First-principles data

Within r²SCAN, ZnB2Se4 in I-4 is found to have a r2SCAN-calculated ε_inf of 7.18. Ba4Ca8H21F3 in P-62m was studied in r²SCAN, where its r2SCAN-calculated ε_inf equals 3.86. BaAg2O2 in I41/amd was studied in r²SCAN, where its r2SCAN-calculated ε_inf equals 5.39.